{"compound": "Fe4Co3Pt", "space_group": "P4/mmm", "method": "PBE", "remark": "another spin order may be lower", "total magnetic moment per formula unit [μB]": 16.81}
{"compound": "KCdWTe2Cl3", "space_group": "P3", "method": "r²SCAN+rVV10", "total magnetic moment [μB per formula unit]": 0.00}